DFT results

When ScAu2NiO4 [P-3m1] is calculated with DFT (r2SCAN) (remark: not the ground state), the total magnetic moment is 0.99 μB/formula unit.